DFT results

| Crystal | Space group | Functional | Result |
|---|---|---|---|
| hexagonal Pt3 Sr2 Zn1 | P6$_3$/mmc, #194 | DFT-r2SCAN | elastic constant (C11) 173 GPa; elastic constant (C12) 69.3 GPa; elastic constant (C13) 71.9 GPa; elastic constant (C33) 171 GPa; elastic constant (C44) 28.0 GPa |
| Sr3Au2As4 | C2/m | r2SCAN+rVV10 | elastic constant (C11) 84.4 GPa; elastic constant (C12) 39.6 GPa; elastic constant (C13) 31.9 GPa; elastic constant (C22) 150 GPa; elastic constant (C23) 35.1 GPa; elastic constant (C33) 89.5 GPa |
| orthorhombic B2 Ni1 W2 | Immm, #71 | DFT-r2SCAN | elastic constant (C44) 212 GPa; elastic constant (C55) 274 GPa; elastic constant (C66) 214 GPa |
| trigonal F6 Ir1 Zn1 | P-31c, #163 | DFT-r2SCAN | elastic constant (C11) 64.8 GPa; elastic constant (C12) 30.2 GPa; elastic constant (C13) 41.9 GPa; elastic constant (C33) 103 GPa; elastic constant (C44) 15.9 GPa; elastic constant (C15) 9.4 GPa |
| monoclinic Cr1 Cu1 S3 Sr1 | P2$_1$/m, #11 | DFT-r2SCAN | elastic constant (C44) 40.1 GPa; elastic constant (C55) 34.2 GPa; elastic constant (C66) 54.0 GPa; elastic constant (C15) -12.8 GPa; elastic constant (C25) -3.1 GPa; elastic constant (C35) 10.1 GPa |
| Hf3CAs | Cmcm | DFT-r2SCAN | elastic constant (C44) 80.5 GPa; elastic constant (C55) 129 GPa; elastic constant (C66) 146 GPa |
| monoclinic F5 Fe1 Y1 | C2/c, #15 | r2SCAN+U | elastic constant (C11) 210 GPa; elastic constant (C12) 39.7 GPa; elastic constant (C13) 69.1 GPa; elastic constant (C22) 138 GPa; elastic constant (C23) 73.0 GPa; elastic constant (C33) 133 GPa |
| orthorhombic Ag3 Al2 Ca1 | Cmmm, #65 | DFT-r2SCAN | elastic constant (C44) 35.4 GPa; elastic constant (C55) 41.5 GPa; elastic constant (C66) 35.1 GPa |
| rhombohedral Au1 Pd3 Sc4 | R-3m, #166 | DFT-r2SCAN | elastic constant (C11) 172 GPa; elastic constant (C12) 95.3 GPa; elastic constant (C13) 91.8 GPa; elastic constant (C33) 171 GPa; elastic constant (C44) 37.3 GPa; elastic constant (C14) -3.4 GPa |
| monoclinic F3 Fe1 Na2 O4 S1 | P2$_1$/m, #11 | r2SCAN+U | elastic constant (C46) -6.2 GPa |
| orthorhombic antimony | Imm2, #44 | r2SCAN+rVV10 | elastic constant (C11) 71.9 GPa; elastic constant (C12) 25.6 GPa; elastic constant (C13) 1.5 GPa; elastic constant (C22) 34.5 GPa; elastic constant (C23) 9.9 GPa; elastic constant (C33) 46.8 GPa |
| monoclinic Au3 La1 Si2 | C2/m, #12 | DFT-r2SCAN | elastic constant (C44) 20.9 GPa; elastic constant (C55) 53.7 GPa; elastic constant (C66) 22.4 GPa; elastic constant (C15) -16.5 GPa; elastic constant (C25) -9.2 GPa; elastic constant (C35) 2.2 GPa |
| monoclinic Ni1 O7 P2 | P2$_1$, #4 | r2SCAN+U | elastic constant (C46) -28.1 GPa |
| orthorhombic Cr1 Cu1 S4 Ti1 | Ima2, #46 | DFT-r2SCAN | elastic constant (C11) 161 GPa; elastic constant (C12) 76.7 GPa; elastic constant (C13) 59.0 GPa; elastic constant (C22) 142 GPa; elastic constant (C23) 67.8 GPa; elastic constant (C33) 161 GPa |
| orthorhombic Nb1 S1 V2 | Cmcm, #63 | DFT-r2SCAN | elastic constant (C11) 329 GPa; elastic constant (C12) 154 GPa; elastic constant (C13) 161 GPa; elastic constant (C22) 334 GPa; elastic constant (C23) 155 GPa; elastic constant (C33) 321 GPa |
| Cu2As2Se5 | C2/m | r2SCAN+rVV10 | elastic constant (C11) 35.8 GPa; elastic constant (C12) 21.9 GPa; elastic constant (C13) 15.0 GPa; elastic constant (C22) 89.8 GPa; elastic constant (C23) 22.9 GPa; elastic constant (C33) 78.4 GPa |
| C15H12O2 | P21 | r2SCAN+rVV10 | elastic constant (C11) 17.2 GPa; elastic constant (C12) 9.1 GPa; elastic constant (C13) 8.4 GPa; elastic constant (C22) 16.6 GPa; elastic constant (C23) 9.0 GPa; elastic constant (C33) 25.1 GPa |
| triclinic Al3 V4 W2 | P-1, #2 | DFT-r2SCAN | elastic constant (C44) 107 GPa; elastic constant (C55) 87.2 GPa; elastic constant (C66) 69.9 GPa; elastic constant (C14) -2.1 GPa; elastic constant (C15) -9.3 GPa; elastic constant (C16) 3.3 GPa |
| PdPt2Sn4 | R-3m | DFT-r2SCAN | elastic constant (C11) 163 GPa; elastic constant (C12) 107 GPa; elastic constant (C13) 78.8 GPa; elastic constant (C33) 208 GPa; elastic constant (C44) 42.7 GPa; elastic constant (C14) -1.4 GPa |
| YBi2Cu2O4Se2 | I4/mmm | DFT-r2SCAN | elastic constant (C11) 157 GPa; elastic constant (C12) 78.8 GPa; elastic constant (C13) 34.7 GPa; elastic constant (C33) 86.7 GPa; elastic constant (C44) 29.3 GPa; elastic constant (C66) 68.9 GPa |
| hexagonal C2 Ge1 Ta4 Zn1 | P-6m2, #187 | DFT-r2SCAN | elastic constant (C11) 303 GPa; elastic constant (C12) 131 GPa; elastic constant (C13) 168 GPa; elastic constant (C33) 273 GPa; elastic constant (C44) 147 GPa |
| AuTi2S4 | Fd-3m | DFT-r2SCAN | elastic constant (C11) 124 GPa; elastic constant (C12) 84.5 GPa; elastic constant (C44) 34.1 GPa |
| LaPt5Al2 | Immm | DFT-r2SCAN | elastic constant (C11) 217 GPa; elastic constant (C12) 136 GPa; elastic constant (C13) 114 GPa; elastic constant (C22) 311 GPa; elastic constant (C23) 133 GPa; elastic constant (C33) 225 GPa |
| tetragonal C1 Co1 Gd1 | P4$_2$/mmc, #131 | DFT-r2SCAN | elastic constant (C11) 309 GPa; elastic constant (C12) 47.6 GPa; elastic constant (C13) 64.9 GPa; elastic constant (C33) 208 GPa; elastic constant (C44) 38.8 GPa; elastic constant (C66) 26.8 GPa |
| monoclinic Ba1 Cu1 Sc1 Se3 | P2$_1$/m, #11 | r2SCAN+rVV10 | elastic constant (C11) 71.1 GPa; elastic constant (C12) 37.4 GPa; elastic constant (C13) 37.5 GPa; elastic constant (C22) 114 GPa; elastic constant (C23) 28.6 GPa; elastic constant (C33) 99.6 GPa |
| monoclinic Bi1 Rh2 Sb1 Ti2 | Pm, #6 | DFT-r2SCAN | elastic constant (C11) 218 GPa; elastic constant (C12) 109 GPa; elastic constant (C13) 109 GPa; elastic constant (C22) 218 GPa; elastic constant (C23) 110 GPa; elastic constant (C33) 216 GPa |
| triclinic strontium disulfate | P-1, #2 | DFT-r2SCAN | elastic constant (C45) -11.7 GPa; elastic constant (C46) -3.7 GPa; elastic constant (C56) 6.6 GPa |
| monoclinic Ba2 S4 Ti1 | P2$_1$/m, #11 | r2SCAN+rVV10 | elastic constant (C46) -4.1 GPa |
| rhombohedral Co1 Ga1 Se8 V3 | R3m, #160 | r2SCAN and PBEsol+U | elastic constant (C11) 127 GPa; elastic constant (C12) 36.1 GPa; elastic constant (C13) 26.0 GPa; elastic constant (C33) 119 GPa; elastic constant (C44) 29.7 GPa; elastic constant (C14) 8.3 GPa |
| tetragonal Ag1 Sb2 Y1 | P4/nmm, #129 | DFT-r2SCAN | elastic constant (C11) 121 GPa; elastic constant (C12) 65.1 GPa; elastic constant (C13) 49.7 GPa; elastic constant (C33) 82.3 GPa; elastic constant (C44) 32.6 GPa; elastic constant (C66) 49.6 GPa |
| tetragonal Hf1 Mg4 Y5 | P4/mmm, #123 | DFT-r2SCAN | elastic constant (C11) 75.7 GPa; elastic constant (C12) 26.8 GPa; elastic constant (C13) 41.6 GPa; elastic constant (C33) 53.9 GPa; elastic constant (C44) 50.8 GPa; elastic constant (C66) 35.0 GPa |
| Nb2MoO8 | P1 | DFT-r2SCAN | elastic constant (C44) 54.7 GPa; elastic constant (C55) 34.6 GPa; elastic constant (C66) 45.9 GPa; elastic constant (C14) 4.0 GPa; elastic constant (C15) -0.1 GPa; elastic constant (C16) 0.6 GPa |